DFT results

PET-OMat-S (machine-learned potential) gives rhombohedral Bi₂AuK₂Cs₃ (R3̄m) a cell volume V (hexagonal axes, 24 atoms) of 1083 Å³.